Computed values

## cubic CaNi4Bi12 (space group Im-3, No. 204)
r2SCAN+rVV10 results
mean Bader atomic volume of calcium: 16.1 Å^3
mean Bader atomic volume of nickel: 14.8 Å^3
mean Bader atomic volume of bismuth: 30.7 Å^3

## Mg8Au2In (space group C2/m)
r2SCAN results
mean Bader atomic volume of magnesium: 9.8 Å^3
mean Bader atomic volume of gold: 53.6 Å^3
mean Bader atomic volume of indium: 55.3 Å^3